Computed values

| compound | symmetry | case | theory | result |
|---|---|---|---|---|
| CsKHfO3 | Pnma | temperature: 300, mass of: K, mass: 133.0 | Boltzmann equation in PET-MAD, on a structure that the potential relaxed and DFT didn't, with K's mass set to 133 | average lattice thermal conductivity at 300 K from the Boltzmann transport equation (machine-learned potential, mass of one element changed) 1.44 W/m-K; largest principal value of the MLIP-BTE lattice thermal conductivity tensor at 300 K after mass substitution on one element 2.58 W/m-K; lattice thermal conductivity along the least conductive direction at 300 K (BTE, machine-learned potential, atomic mass of one element changed) 0.79 W/m-K; ratio of maximum to minimum directional lattice thermal conductivity at 300 K from the Boltzmann transport equation with a machine learning potential and a modified atomic mass for one element 3.28; average isotopically pure lattice thermal conductivity at 300 K (BTE, machine-learning potential, atomic mass of one element changed) 1.44 W/m-K; phonon ⟨Γ/ω⟩ at 300 K (MLIP, BTE, modified mass for one element) 3.20 % |
| ScC₂ | P6/mmm, no. 191 | lattice parameters set to ScB₂ values | MS0 | density of states within about 0.2 eV of the Fermi energy 0.434 states/eV per atom; average band velocity magnitude at E_F 6.573 10⁵ m/s |